First-principles data

When ScMgAuZn [F-43m] is calculated with r2SCAN, the unscreened free-carrier plasma energy ħω_p is 5.48 eV, the energy of the lowest-lying plasmon is 12.60 eV, the −ε′/ε″ (633 nm) is 0.62, the solar absorptance of an opaque sample is 37 %, the luminous transmittance of a 10 nm thick film is 48 % and the average interband contribution to Im(ε) in the 800–2500 nm range is 38.

When GaAl₃ [R3̄m, No. 166] (spin-orbit: if heavy) is calculated with r²SCAN with the coupling to phonons, the Sommerfeld constant from r2SCAN with any spin-orbit coupling correction included is 5.43 mJ/(mol K²).